Computed values

According to r2SCAN+rVV10, hexagonal barium lanthanum sulfide BaLaS$_2$ (P6$_3$/mmc) has a unit cell volume of 226.5 Å³, a number of formula units Z of 2 and a volume per atom of 28.31 Å³.
At the OFR2 level, trigonal SrSbBiO$_6$ (P312) shows a unit cell volume of 137.3 Å³ and a number of formula units Z of 1.
At the r2SCAN level, orthorhombic intermetallic NbCoNi$_2$ (Amm2) shows a cell volume V (Z = 4) of 191.4 Å³.
At the PBEsol level, trigonal Y$_3$ScIn$_4$B$_4$N$_{12}$ (P3m1) shows a unit cell volume of 298.2 Å³ and a number of formula units Z of 1.
According to HSE06, triclinic sodium silver iodide NaAgI$_6$ (P$\bar{1}$) has a unit-cell volume of 372.9 Å³, a number of formula units Z of 1 and a volume per atom of 46.62 Å³.
At the r2SCAN level, BaW6Br3Cl11 (P1) shows a unit cell volume of 628.9 Å³, a number of atoms in the cell of 21 and a volume per atom of 29.95 Å³.
According to r2SCAN, rock-salt ZrN (Fm$\bar{3}$m) has a unit-cell volume (Z = 4) of 96.48 Å³ and a volume per atom of 12.06 Å³.
According to r2SCAN, cubic intermetallic Tb$_7$Al (Fm$\bar{3}$m) has a volume of the conventional unit cell (Z = 4) of 954.6 Å³.